At the GGA-PBEsol level, CaRuPtSi₂ (space group I4̄m2) shows a cell volume V (10 atoms) of 165.9 Å³.